According to PBEsol, Fe4PtPdNi2 (Cmmm) (at 5 GPa) has an atomic volume of 11.8 Å3/atom. At the PBEsol+DMFT at 600 K with a fixed double counting level, Ir4Co13B2 (Cmmm) (double counting: fixed, bands: pbesol, kelvin: 600) shows a share of the density of states projected onto magnetic ions at the poorer gap edge in dynamical mean-field theory (0 if there is no gap or a wide band sets it) of 0.00 % and a mean long-time local moment on cobalt in dynamical mean-field theory of 1.16 Bohr magnetons.